First-principles data

| compound | space group | case | functional | remark | result | expt. |
|---|---|---|---|---|---|---|
| LuAsO4 | I41/amd | - | r2SCAN meta-GGA | - | u_rms of Lu along c at 298 K 0.057 angstrom; square root of the mean-square displacement (MSD) of Lu along an axis normal to c at 298 K 0.066 angstrom; u_rms of As along c at 298 K 0.051 angstrom; square root of the mean-square displacement (MSD) of As along an axis normal to c at 298 K 0.064 angstrom; u_rms of O along c at 298 K 0.074 angstrom; square root of the mean-square displacement (MSD) of O along an axis normal to c at 298 K 0.094 angstrom | - |
| Ni6PtCo | #123 | neutral Pt vacancy, 32-atom supercell, referenced to the pure elements | DFT (PBEsol) | - | formation energy E_f 1.90 eV | - |
| InCdAgS3 | #8 | In-site Sn, in the growth limit that most favours this defect | r2SCAN+rVV10 with HSE06 band edges | further charges may be stable | formation energy (charge +1, Fermi level at VBM) -0.15 eV; formation energy (charge -1, Fermi level at VBM) 2.43 eV | - |
| Zn9Ir2Ca3 | #71 | - | r2SCAN meta-GGA | - | ε1 at 633 nm -10; imaginary part of the dielectric function at 633 nm 16 | - |
| R32 Ni3Se2(01-12) on Aea2 Si2CN4(100) | - | - | r2SCAN+rVV10 | - | shortest nearest-neighbour distance across the interface 1.86 angstrom; interfacial dipole energy -0.82 eV | - |
| Pb3Eu | #221 | - | r2SCAN meta-GGA | - | imaginary part of the interband dielectric function at 3 eV 6.4; imaginary part of the interband dielectric function at 5 eV 5.3 | - |
| (1 1 0) NaYPO4F surface | #12 | F termination above O | r2SCAN meta-GGA | - | energy of filled surface states above the top of the valence band 0.18 eV; energy of the lowest unoccupied surface state below the CBM 0.74 eV; direction-averaged surface stress (tensile positive) 0.7 N/m | - |
| Ir2MnZr3 | #123 | - | r2SCAN meta-GGA | - | mean-field ordering temperature 1330 K; TCW 1290 K; magnon bandwidth W 418 meV | - |
| HfTi2O6 | C2/m | - | r2SCAN meta-GGA | - | V/N 11.5 Å³/atom | - |
| Pd8SeS | #81 | - | DFT (PBEsol) | - | heat of formation -0.20 eV per atom | - |
| (0 0 1) SnPdPt2 surface | #123 | PdSn termination above 2 Pt | r2SCAN meta-GGA | - | work function Φ 4.23 eV | - |
| ilmenite-type magnesium metastannate | #148 | Mg-site Li | r2SCAN with HSE06 band edges | - | free-to-bound emission linewidth at 300 K (electron capture in charge state 0) 0.66 eV | - |
| MgCu6O8 | #225 | - | r2SCAN meta-GGA | - | one-dimensional rms displacement of Cu atoms at 0 K 0.039 angstrom; one-dimensional rms displacement of Mg atoms at 0 K 0.053 angstrom; one-dimensional rms displacement of O atoms at 0 K 0.054 angstrom | - |
| Au3AgCu4 | #139 | - | r2SCAN meta-GGA | - | lightness (L*) 85; CIELAB a* 2; CIELAB yellow-blue coordinate b* 11; chroma C* 11 | - |
| Al3ZnMg2 | #8 | - | r2SCAN meta-GGA | - | lightness (L*) 90; CIELAB a* -2; CIELAB yellow-blue coordinate b* -3; chroma C* 3 | - |
| CrAgBaSe3 | #11 | - | r2SCAN meta-GGA | may be too low, without LO-TO splitting | highest phonon frequency ω_max 257 cm⁻¹ | - |
| Fm-3m Ca(111) on P21/m Zn3Mo2O9(001) | - | - | r2SCAN+rVV10 | - | shortest nearest-neighbour distance across the interface 2.21 angstrom; interfacial dipole energy -0.729 eV | - |
| Ti3V3MoFe | R3 | 1 + 1 superlattice | HSE06 hybrid DFT | - | heat of formation 0.20 eV per atom | - |
| FeTl2SbO6 | #1 | - | r2SCAN+U | - | magnetic moment 0.00 μB per atom | - |
| CuAl2-type iron digermanide | - | - | vdW-DF3-opt2 | - | Fe spin magnetic moment ms 1.35 μ_B | ordered moment = 1 μB (for Fe, 4.2 K, approximate) |
| RuCd2Ag3O6 | #12 | - | r2SCAN meta-GGA | - | energy above hull (E_hull) 0.0 meV/atom; E_coh 3.66 eV per atom; mass density 7.06 g/cm^3 | - |
| GaMn2B2 | #65 | - | r2SCAN meta-GGA | - | zz component of the Mn electric-field-gradient tensor in its principal axis system 2.60 ×10²¹ V/m²; electric field gradient asymmetry η at the manganese nucleus 0.25; Mn quadrupolar coupling magnitude 20.7 MHz; Mn NQR frequency ν_NQR (highest line) 6.15 MHz; zz component of the Ga electric-field-gradient tensor in its principal axis system -3.26 ×10²¹ V/m²; electric field gradient asymmetry η at the gallium nucleus 0.01 | - |
| hexagonal tungstia | #191 | - | r2SCAN + spin-orbit coupling | The undoped crystal's own electrons and holes change the coefficient by 10 μV/K or more up to 10¹⁸ per cm³ at 600 K and up to 10¹⁹ at 900 K, and the second set's often at heavier doping and lower temperature too. Those values, of which some even have their sign reversed, hang on the gap, and on giving electrons and holes the same relaxation time. r2SCAN usually makes a gap too narrow. HSE06 gives these bands a gap of 1.68 eV | S (undoped, 600 K) -598 μV K⁻¹; S (undoped, 900 K) -414 μV K⁻¹ | - |
| CuIn5Se8 | P-42m | - | r2SCAN+rVV10 | - | lattice vibrational free energy at 50 K 24 meV/atom; lattice vibrational free energy at 100 K 17 meV/atom; lattice vibrational free energy at 200 K -8 meV/atom; lattice vibrational free energy at 298 K -45 meV/atom; lattice vibrational free energy at 600 K -202 meV/atom; lattice vibrational free energy at 1000 K -469 meV/atom | - |